Computed values

Co2Pd3Si10 (Immm) / revTPSS (remark: doubtful: it includes the strain energy of another functional's geometry) / enthalpy of formation -0.36 eV/atom
Ta3Nb2Te (P21/c) / DFT-r2SCAN / enthalpy of formation -0.10 eV/atom
In4GeS3 (I4/mmm) / DFT-r2SCAN / enthalpy of formation -0.44 eV/atom
V3SI3Br4 (Cm) / r2SCAN+U+rVV10 / enthalpy of formation -0.83 eV/atom
BaSrW2O8 (I-4) / DFT-HSE06 / enthalpy of formation -2.69 eV/atom
Nb2Mn3Co (P63/mmc) / DFT-r2SCAN / enthalpy of formation -0.08 eV/atom
CaLa2InC (P4/mmm) / DFT-r2SCAN / enthalpy of formation -0.37 eV/atom
Sc3BiN2 (P63/mmc) / DFT-r2SCAN / enthalpy of formation -1.60 eV/atom
KInGe (P-6m2) / DFT-r2SCAN / enthalpy of formation -0.23 eV/atom
Co3Ge (P63/mmc) / PET-OMat-S (machine-learned potential) / enthalpy of formation -0.06 eV/atom
PbCdSn2TeSe3 (Fmmm) / DFT-r2SCAN / enthalpy of formation -0.47 eV/atom
K2RuONBr5 (Pnma) / r2SCAN+rVV10 / enthalpy of formation -1.09 eV/atom
Sr2Ag4In3Ga (P-4m2) / DFT-r2SCAN / enthalpy of formation -0.31 eV/atom
W2Mo7Se4S62 (C2) / HSE06+D3 / enthalpy of formation -0.30 eV/atom
FeCo2B (Pnma) / DFT-r2SCAN / enthalpy of formation -0.18 eV/atom
MnAlB (C2/m) / DFT-r2SCAN / enthalpy of formation -0.20 eV/atom
Ti2Ni4InGa (P4/mmm) / PET-OMat-S (machine-learned potential) / enthalpy of formation -0.30 eV/atom
Ba2N2F (C2/c) / r2SCAN+SOC (remark: doubtful: it includes the strain energy of another functional's geometry) / enthalpy of formation -1.71 eV/atom
Mg3Zn12SiTe16 (I-4m2) / DFT-r2SCAN / enthalpy of formation -0.56 eV/atom
Tl3Ce2MnSe6 (C2/m) / r2SCAN+rVV10 / enthalpy of formation -1.25 eV/atom
Zr3Ag4Zn2 (Cccm) / DFT-r2SCAN / enthalpy of formation -0.16 eV/atom
AlNbO4 (F-43m) / DFT (LDA) / enthalpy of formation -3.05 eV/atom
Cr2Co4P3 (Pm) / DFT-r2SCAN / enthalpy of formation -0.51 eV/atom
CaTaNbIr3 (I4/mmm) / DFT-r2SCAN (remark: doubtful: it includes the strain energy of another functional's geometry) / enthalpy of formation -0.49 eV/atom